Computed values

Formula; Symmetry; Functional; Result
KIr3O6; No. 176; r2SCAN; volume of the conventional unit cell (Z = 2) 322.2 Å³
PuAl3; Pm-3m; PET-OMat-S (machine-learned potential); "cell volume 77.14 Å³; number of formula units Z 1"
CaAuAg; No. 44; PBEsol; "unit-cell volume 262.9 Å³; number of formula units Z 4; volume per atom 21.91 Å³"
Sc5Se4S; R-3m; r2SCAN; "cell volume (hexagonal axes) 594.3 Å³; number of atoms in the cell 30; volume per atom 19.81 Å³"
GdPd2Al3; P6/mmm; SevenNet-l3i5 (machine-learned potential); "cell volume V 108.0 Å³; number of formula units Z 1; volume per atom 18.00 Å³"
Sr2Ni4Mg3Zn3; P2/m; OFR2; cell volume V (12 atoms) 214.8 Å³
TbCo2Ge2; No. 139; r2SCAN; cell volume V (Z = 2) 158.1 Å³
YFeB; P4/nmm; r2SCAN+rVV10; cell volume V (6 atoms) 94.37 Å³
Sc4HfGa5; No. 123; r2SCAN; "volume of the unit cell 184.4 Å³; number of atoms in the cell 10; volume per atom 18.44 Å³"
Pt2GaAl2; P3m1; PBEsol; "cell volume V 79.69 Å³; number of formula units Z 1"
In2AlAs3; No. 119; r2SCAN+rVV10; "unit cell volume (12 atoms) 314.0 Å³; volume per atom 26.17 Å³"
K2Pd3Te4; Fmmm; r2SCAN; unit cell volume (36 atoms) 1099 Å³
BaCaSnBr6; No. 102; r2SCAN+rVV10; "unit-cell volume (18 atoms) 679.9 Å³; volume per atom 37.77 Å³"
RuPt; No. 221; PBEsol; "unit cell volume 29.04 Å³; number of atoms in the cell 2"
TlFeBr3; Pnma; r2SCAN+rVV10; "unit cell volume 545.6 Å³; number of atoms in the cell 20"
PdPb2; No. 140; r2SCAN; "conventional cell volume (Z = 4) 283.6 Å³; volume per atom 23.63 Å³"
LaRuC2; No. 76; PBEsol; cell volume V (16 atoms) 233.6 Å³
Sr2P; Fd-3m; PBEsol; unit-cell volume (Z = 16) 1931 Å³
AlHfPtPd; No. 216; r2SCAN+D3(BJ)-ATM; cell volume V (Z = 4) 259.8 Å³
Zr2Pd4ZnAl; No. 164; r2SCAN; "unit cell volume 136.1 Å³; number of formula units Z 1"
Nd3WO6(BO3); No. 173; HSE06; unit cell volume (28 atoms) 362.6 Å³
CoFeO4; No. 65; r2SCAN; "cell volume V 104.0 Å³; number of formula units Z 2"
CaGdPtSi3; No. 69; PBE+U; "unit cell volume 975.8 Å³; number of atoms in the cell 48"
KTlZn2F6; No. 225; optB88-vdW; "volume of the unit cell (40 atoms) 564.9 Å³; volume per atom 14.12 Å³"